We ran PBEsol+U on SrCu3O4 [Cmmm] (remark: other calculations of this phase find no net moment) and found that its total spin moment per formula unit is 2.36 μB.
We ran rev-vdW-DF2 on monoclinic chromium pentafluoride [C2/m] (remark: another spin order may be lower) and found that its total spin moment per formula unit is 1.00 μB.
When NbMoS4 [P-6m2] is calculated with optB86b-vdW, the total spin moment per formula unit is 0.00 μB.
We ran r²SCAN on zircon-type ZrSiO4 and found that its total spin moment per formula unit is 0.00 μB.
We ran r²SCAN on tetragonal Dy2Ir2Sn [P4/mbm] (remark: 4f moments left out) and found that its total spin moment per formula unit is 0.00 μB.
We ran r2SCAN+rVV10 on Ti2Sn3O10 [Cmm2] and found that its total spin moment per formula unit is 0.00 μB.
When Fe2P [Fm-3m] is calculated with PW91 (remark: another spin order may be lower), the total spin moment per formula unit is 2.00 μB.
We ran r2SCAN+U on NiTeO4 [P21/c] and found that its total spin moment per formula unit is 0.00 μB.
We ran r2SCANh on tetragonal copper tungsten sulfide [P-42c] and found that its total spin moment per formula unit is 0.00 μB.
We ran PBE on urea phase I (CH4ON2) and found that its total spin moment per formula unit is 0.00 μB.
We ran r²SCAN on NaCa2OsO6 [P21/c] (remark: the magnetic order is undecided) and found that its total spin moment per formula unit is 1.0 μB.
We ran r2SCAN+rVV10 on cubic FeSeS [P2_13] and found that its total spin moment per formula unit is 0.00 μB.
When monoclinic AgZnCl3 [C2/c] is calculated with r2SCAN+rVV10, the total spin moment per formula unit is 0.00 μB.
We ran PBE on TmMg3 [P63/mmc] (remark: 4f moments left out) and found that its total spin moment per formula unit is 0.00 μB.
We ran r2SCAN+rVV10 on Ti4S5 [P63/mmc] (remark: the magnetic order is undecided) and found that its total spin moment per formula unit is 0.00 μB.
We ran r2SCAN+rVV10 on Ga2(NH2)F5 [C2] and found that its total spin moment per formula unit is 0.00 μB.